Mg2AlSn (P21/m) / r2SCAN / main component V$_{zz}$ of the EFG tensor at Al -0.88 ×10²¹ V/m² / electric field gradient asymmetry η at the aluminum nucleus 0.53 / size of the Al NMR quadrupolar coupling C$_{Q}$ 3.11 MHz / Al NQR frequency ν$_{NQR}$ (highest line) 0.890 MHz / main component V$_{zz}$ of the EFG tensor at Sn 5.28 ×10²¹ V/m² / electric field gradient asymmetry η at the tin nucleus 0.85
ZnTiAs$_{2}$O$_{6}$ (Cm, no. 8) / r2SCAN / main component V$_{zz}$ of the EFG tensor at Zn 6.99 ×10²¹ V/m² / electric field gradient asymmetry η at the zinc nucleus 0.24 / size of the Zn NMR quadrupolar coupling C$_{Q}$ 20.6 MHz / Zn NQR frequency ν$_{NQR}$ (highest line) 6.11 MHz / main component V$_{zz}$ of the EFG tensor at Ti 4.66 ×10²¹ V/m² / electric field gradient asymmetry η at the titanium nucleus 0.72